Zr2WB6 (P6/mmm) was studied in r2SCAN, where its energy above hull equals 99 meV/atom, its cohesive energy equals 7.01 eV/atom, its states at Fermi level equals 0.26 per eV per atom, its unenhanced Sommerfeld coefficient equals 5.58 mJ/(mol K²), its density equals 8.20 g/cm³ and its formation energy with spin-orbit coupling equals -0.725 eV/atom.

C<sub>80</sub>H<sub>20</sub> glass (2.796 g/cm3) was studied in r²SCAN+rVV10 (remark: a learned potential made the glass; the glass is under strong stress), where its vibrational entropy at 300 K equals 0.414 k_B per atom and its zero-point energy equals 206 meV/atom.

TaV2Ga2 (C2/m) was studied in r2SCAN, where its energy above hull equals 101 meV/atom, its cohesive energy equals 4.81 eV/atom, its states at Fermi level equals 0.50 per eV per atom, its unenhanced Sommerfeld coefficient equals 5.90 mJ/(mol K²), its density equals 9.47 g/cm³ and its formation energy with spin-orbit coupling equals -0.215 eV/atom.

Bi<sub>2</sub>SrZn (Pnma) was studied in r²SCAN+rVV10, where its energy above hull equals 19 meV/atom, its cohesive energy equals 2.72 eV/atom, its states at Fermi level equals 0.10 per eV per atom, its unenhanced Sommerfeld coefficient equals 0.92 mJ/(mol K²), its density equals 8.07 g/cm³ and its formation energy with spin-orbit coupling equals -0.520 eV/atom.